r2SCAN+rVV10 run on TlScGeI6 in P312 finished: electron occupation of the 6s subshell per thallium atom = 2.0, DOS-weighted average of E − E_VBM over occupied Tl 6s states = -4.16 eV, electron occupation of the 6p subshell per thallium atom = 1.0, electron occupation of the 3d subshell per scandium atom = 1.6, electron occupation of the 4s subshell per germanium atom = 2.0, DOS-weighted average of E − E_VBM over occupied Ge 4s states = -6.37 eV
Boltzmann equation in r2SCAN+U run on FeCrF6 in R-3, temperature: 300 finished: mean relative phonon linewidth at room temperature (BTE, r2SCAN+U) = 1.80 %, wave-like tunneling fraction of the lattice thermal conductivity at room temperature from the Boltzmann transport equation with r2SCAN+U = 4.00 %
r2SCAN + spin-orbit coupling run on Ba3Hf2O5S2 in I4/mmm, holes finished: (PF/τ)_max (300 K) = 38 ×10¹⁰ W/(m K² s), (PF/τ)_max (600 K) = 71 ×10¹⁰ W/(m K² s), (PF/τ)_max (900 K) = 88 ×10¹⁰ W/(m K² s)
r²SCAN run on Hf4C2AsS in P-6m2, +1% uniaxial strain along [0001], other dimensions held finished: calculated VBM–CBM gap = 0.00 eV
r2SCAN-L run on Ni5Cu3In4 in P3m1, on the lattice of Ni5Ag3In4 finished: density of states within about 0.4 eV of the Fermi energy = 0.673 states/eV per atom
r²SCAN run on BaAg6Sn6 in Immm finished: ρ × λ (worst axis) = 21.2 ×10⁻¹⁶ Ω m²
r2SCAN+U run on Sr3NiGe2O8 in P-3m1 finished: D_calc = 5.24 g/cm³
r²SCAN run on La2Fe in C2/m finished: electric field gradient Vzz at Fe = 3.44 ×10²¹ V/m², (Vxx − Vyy)/Vzz at the Fe site = 0.06
r2SCAN with HSE06 band edges run on Ba2VN3 in Cmce, V vacancy, in the growth that favours it most (remark: further charges may be stable) finished: defect formation energy E^f for a mid-gap Fermi level = 2.92 eV
r2SCAN-L run on MgCdZnSe2S in C2 (remark: doubtful: it includes the strain energy of another functional's geometry) finished: formation energy per atom = -0.99 eV atom⁻¹
r²SCAN run on K2GeO3 (potassium metagermanate) in Cmc2_1 finished: electron occupation of the 2p subshell per oxygen atom = 5.2, DOS-weighted average of E − E_VBM over occupied O 2p states = -1.47 eV
r2SCAN + spin-orbit coupling run on K5TlCl6 in C2/m finished: energy separation of the spin-split valence bands = 0.00 meV, valence-band linear Rashba/Dresselhaus spin-splitting coefficient = 0.00 eV Å, conduction-band spin splitting = 0.00 meV, conduction band spin splitting parameter αc = 0.00 eV Å
PBEsol+DMFT at 600 K with a fixed double counting, paramagnetic run on Fe5Pt in P-3m1, double counting: fixed, bands: pbesol, kelvin: 600 finished: paramagnetic DMFT band gap = 0.0 eV, largest PM-state long-lived site magnetic moment along one axis calculated with DMFT = 2.37 μ_B, largest equal-time local moment ⟨m_z²⟩^(1/2) from dynamical mean-field theory (DMFT) = 2.66 μ_B
HSE06 run on Ga2Ge in C2/m (remark: doubtful: the cells may differ in a second way, such as a distortion that only some of them made, so their differences needn't come from the stated change) finished: formation energy per atom = 0.19 eV atom⁻¹
HISS run on Nb2Te(110) slab in C2/m, film thickness 10.2 Å finished: E_vac − EF = 3.69 eV
GGA-PBEsol run on CsCl-type IrGa finished: mean linear expansion coefficient α at room temperature = 9.925 ppm/K, mode-averaged Grüneisen parameter at room temperature = 2.555
LDA run on Y2Ni4AuAs3 in P-4m2, neutral yttrium on the nickel site (site 1 of 3), simulation box of 30 atoms finished: density of states within about 0.4 eV of the Fermi energy = 0.510 states/eV per atom
r²SCAN run on Mn3Fe in Pmm2 finished: electric field gradient Vzz at Fe = -1.67 ×10²¹ V/m², (Vxx − Vyy)/Vzz at the Fe site = 0.80
GGA-PBEsol run on Na2PbSnCl6 in R3, -3% uniaxial deformation along [0001] finished: lowest ω_opt(Γ) (< 0 if imaginary) = 53.65 1/cm, relative permittivity εr (electronic contribution, averaged over directions) = 3.774, n∞ (orientational average) = 1.943, birefringence (ne − no) = -0.021
r2SCAN+rVV10 and r2SCAN run on MgSb4Se7 in P-3m1 finished: ν of the strongest IR band = 64 1/cm, intensity of the strongest IR band = 3247 km/mol, combined IR intensity of all vibrational modes = 8495 km/mol, max. polar LO freq. = 280 1/cm
LDA run on Hf2Nb2CN2 in Imm2 finished: formation energy per atom = -1.31 eV atom⁻¹
r²SCAN run on HfNbCS in P3m1 finished: D_calc = 9.169 g/cm³, average nearest-neighbor distance = 2.342 Å, unit-cell edge length a = 3.355 Å, lattice constant c = 23.44 Å
r²SCAN run on Ca2Ag7Zn in P-4m2 finished: Re(ε) at 633 nm = -16, imaginary relative permittivity (2nk) at 633 nm = 8.7
r²SCAN run on BaVTeO6 in P-31c finished: electron effective mass in the ab plane = 19 m0
MACE-MPA-0 (machine-learned potential) run on SrTiSb in I4/mmm finished: average volume per atom = 27.6 Å3/atom
r²SCAN run on Sc6Mg5Al in Cmmm finished: absorption cross section per unit volume of a small sphere in water from 400 to 700 nm = 23 μm²/μm³, absorption cross section per unit volume of a small sphere in water from 700 to 1350 nm = 6.0 μm²/μm³
HSE06 run on Pb2SnS4 in Cmmm finished: calculated smallest valence-to-conduction band separation at the same k-point = 0.79 eV, calculated band gap including spin-orbit coupling = 0.31 eV, calculated smallest direct gap including spin–orbit coupling (SOC) = 0.76 eV
r²SCAN run on Mg6ZnBi in Amm2 finished: Re(ε) at 633 nm = -25, imaginary relative permittivity (2nk) at 633 nm = 29
r²SCAN run on Sr2Ir3Sb4 in Fmmm, 193Ir Mössbauer spectrum finished: average isomer shift relative to Ir metal = -0.98 mm/s
r2SCAN+U run on K4Np3MoO12 in C2/m finished: E_above_hull = 123 meV/atom, D_calc = 6.44 g/cm³
r²SCAN run on Ca3Mn2Cu2As4 in P-3m1 finished: G = 44.9 GPa, modulus of elasticity in tension = 110 GPa, ν = 0.22, D_calc = 4.82 g/cm³, bulk modulus = 64.0 GPa, universal anisotropic index = 0.16
r²SCAN run on Ca2Ir3AuGa4 in P-4m2 finished: unscreened Drude plasma energy = 4.02 eV, lowest of the three principal unscreened plasma energies = 3.52 eV, lowest plasmon frequency = 14.36 eV, plasmonic quality factor −ε1/ε2 at 633 nm = 0.41, solar-weighted absorptance of an optically thick sample = 36 %, T_vis of a 10 nm film = 26 %